Task: estimate the r²SCAN+rVV10 result for Sr2SiSe4 (space group P2_1/m, monoclinic).
Answer: shear modulus 16.7 GPa, Young's modulus 43.5 GPa, Poisson ratio 0.30, density 4.48 g/cm³, hydrostatic bulk modulus 35.8 GPa and universal anisotropy index 1.6

Q: What does HSE06 with spin–orbit coupling give for p-type carriers in KTiPSe5 (space group C2/m, monoclinic)?
A: The Seebeck coefficient at 900 K (doping 1e+18 per cm³) is 753 μV/K, the Seebeck coefficient at 900 K (doping 1e+19 per cm³) is 556 μV/K, the Seebeck coefficient at 900 K (doping 1e+20 per cm³) is 358 μV/K and the Seebeck coefficient at 900 K (doping 1e+21 per cm³) is 165 μV/K.

Q: What does r²SCAN give for Na3AgCd2Bi2O (space group Immm, orthorhombic)?
A: The volume is 22.7 Å³ per atom.

Task: estimate the HSE result for Pt2CoAl3 (space group P4/mmm) (+1.5% uniaxial strain along [110]).
Answer: theoretical band gap 0.00 eV

Task: estimate the r²SCAN result for Lu(SeO3)Cl (space group Pnma, orthorhombic).
Answer: hole Frohlich coupling 6.72 and mean longitudinal polar phonon 43 meV

Q: What does r²SCAN+rVV10 give for C12H12N2O4 (space group Cc, monoclinic)?
A: The energy above hull is 196 meV/atom, the cohesive energy is 5.03 eV/atom and the density is 1.52 g/cm³.

Task: estimate the r²SCAN result for Nb substituting for Ta (site 2 of 2) in HfZrTa2Se8 (space group Cm) (1 in 4) (remark: doubtful: it includes the strain energy of another functional's geometry).
Answer: substitution energy -0.12 eV

Q: What does r²SCAN give for La5Ni5Zn2 (space group C2/m)?
A: The unscreened plasma energy of free electrons is 2.50 eV, the least unscreened plasma energy over polarisations is 1.98 eV, the lowest plasmon is 11.80 eV, the sunlight absorbed by an opaque piece is 41 %, the daylight through a 10 nm film is 21 % and the width of hyperbolic range is 0.00 eV.

Q: What does r²SCAN+U give for Li8Mn2Pa2O11 (space group P1, triclinic)?
A: The elastic constant (C45) is 11.9 GPa, the elastic constant (C46) is -5.9 GPa and the elastic constant (C56) is -5.1 GPa.

Q: What does r²SCAN give for BaRuSbO6 (space group P312, trigonal) (temperature: 300 K)?
A: The lattice thermal conductivity (a) is 7.9 W/(m K), the lattice thermal conductivity (b) is 7.9 W/(m K) and the lattice thermal conductivity (c) is 3.5 W/(m K).

Q: What does r²SCAN give for post-perovskite calcium ruthenium trioxide?
A: The magnetic moment is 0.00 μB per atom.

Q: What does r²SCAN+rVV10 give for glassy C0.46H0.32Si0.22 (mass density 2.333 g cm⁻³) (remark: a learned potential made the glass; this method failed its lab check; its conductivities tend to be low)?
A: The Allen-Feldman thermal conductivity at 300 K is 0.906 W/(m K) and the thermal diffusivity at 300 K is 0.459 mm²/s.

Task: estimate the r²SCAN with spin–orbit coupling result for electron transport in vanadium diphosphide (space group C2/m, monoclinic) (remark: The undoped crystal's own electrons and holes change the coefficient by 10 μV/K or more up to 10²⁰ per cm³ at 300 K, up to 10²¹ at 600 K and up to 10²¹ at 900 K, and the second set's often at heavier doping and lower temperature too. Those values hang on the overlap, and on giving electrons and holes the same relaxation time. r2SCAN can close a real gap. HSE06 gives these bands no gap).
Answer: Seebeck coefficient at 900 K (doping 1e+18 per cm³) -7 μV/K, Seebeck coefficient at 900 K (doping 1e+19 per cm³) -8 μV/K, Seebeck coefficient at 900 K (doping 1e+20 per cm³) -14 μV/K and Seebeck coefficient at 900 K (doping 1e+21 per cm³) -53 μV/K

Q: What does r²SCAN give for Nb3Pb on 6H-SiC(0001)?
A: The interface energy is 1.54 J/m².

Task: estimate the r²SCAN result for a random substitutional alloy of Fe0.767Ni0.233Al (space group Pm-3m, cubic) (remark: The cell didn't keep the structure that is given, since it was strained by 5%, so its values are those of a distorted form).
Answer: mean lengths of the given structures bonds (Ni–Al) 2.49 Å and mean lengths of the given structures bonds (Fe–Al) 2.53 Å

Task: estimate the r²SCAN result for Mg3Ir5B2 (space group P4/mbm, tetragonal).
Answer: density 13.29 g/cm³, energy above competing phases 12 meV/atom, cohesive energy 5.80 eV/atom and states at Fermi level 0.29 per eV per atom

Q: What does r²SCAN give for NbMn3Ga2C2 (space group P3m1, trigonal)?
A: The log moment slope with log volume is 1.00 and the hydrostatic bulk modulus is 147 GPa.

Q: What does r²SCAN+rVV10 give for HgCd2Se2S (space group Cmc2_1, orthorhombic)?
A: The bulk over shear modulus is 4.05, the longitudinal sound speed is 3.47 km/s, the transverse sound speed is 1.49 km/s, the mean sound speed is 1.69 km/s, the Debye temperature is 167 K and the minimum lattice thermal conductivity is 0.39 W/(m K).

Task: estimate the r²SCAN result for La4S7 (space group I-42m, tetragonal).
Answer: interband ε2 (3 eV) 1.9 and interband ε2 (5 eV) 7.9

Q: What does r²SCAN+rVV10 with HSE06 band edges give for ZrRu (110) (Pm-3m) on a K2HgO2 (001) (I4/mmm) substrate (remark: this method failed a lab check: a barrier's change between two metals on one substrate)?
A: The electron barrier is 1.27 eV and the hole barrier is 2.02 eV.

Q: What does r²SCAN+rVV10 give for Sr2ZnSnN (space group P2_1/m, monoclinic)?
A: The plasma frequency is 2.54 eV, the rms Fermi velocity is 3.78 ×10⁵ m/s, the resistivity times mean free path is 41.8 ×10⁻¹⁶ Ω m², the lowest plasma frequency is 0.77 eV, the highest plasma frequency is 4.21 eV and the resistivity times mean free path along best axis is 19.0 ×10⁻¹⁶ Ω m².

Q: What does r²SCAN give for PrPmO2S (space group P3m1) (remark: 4f levels left out)?
A: The theoretical least direct gap is 3.86 eV.

Q: What does HSE give for barium manganate(V) (space group R-3m, rhombohedral)?
A: The theoretical least direct gap is 3.68 eV and the theoretical band gap with spin-orbit coupling is 3.64 eV.

Task: estimate the r²SCAN result for Ca2AgSn (space group P4/mmm, tetragonal).
Answer: plasma frequency 3.82 eV, rms Fermi velocity 5.98 ×10⁵ m/s, resistivity times mean free path 23.0 ×10⁻¹⁶ Ω m², lowest plasma frequency 2.72 eV, highest plasma frequency 5.39 eV and resistivity times mean free path along best axis 14.0 ×10⁻¹⁶ Ω m²

Task: estimate the r²SCAN result for the point defect Pb_Bi in IrBiS (space group Pca2_1, orthorhombic) (1-in-8 replacement).
Answer: substitution energy 0.61 eV

Q: What does r²SCAN give for Tl2TcF6 (space group P-3m1)?
A: The nearest neighbours (Tc–F) is 1.95 Å and the nearest neighbours (Tl–F) is 2.90 Å.

Q: What does r²SCAN give for D022 VPt3 (space group I4/mmm) (at 300 K)?
A: The cubic forces at classical thermal displacements percent of harmonic is 16, the four phonon percent of heat carrying phonons scattering is 8 and the tunnelling percent of conductivity is 2.

Task: estimate the r²SCAN result for MgZnAl2 (space group I-4m2, tetragonal).
Answer: nearest neighbours (Mg–Al) 2.87 Å, nearest neighbours (Mg–Zn) 2.87 Å and nearest neighbours (Zn–Al) 2.87 Å

Q: What does HSE give for NaAlPb2O6 (space group R3)?
A: The formation energy is -1.47 eV per atom.

Task: estimate the HSE result for åkermanite-type Sr2CuSi2O7.
Answer: theoretical band gap 3.95 eV

Task: estimate the r²SCAN+U shifted to the HSE06 gap result for TlFeBr2F (space group P4/mmm, tetragonal).
Answer: refractive index at 589 nm (across c) 2.28 and refractive index at 589 nm (along c) 2.17

Q: What does r²SCAN give for Sc2RhGe (space group P21/m)?
A: The unscreened plasma energy of free electrons is 3.49 eV, the least unscreened plasma energy over polarisations is 1.89 eV, the lowest plasmon is 14.27 eV, the sunlight absorbed by an opaque piece is 46 %, the daylight through a 10 nm film is 28 % and the width of hyperbolic range is 0.00 eV.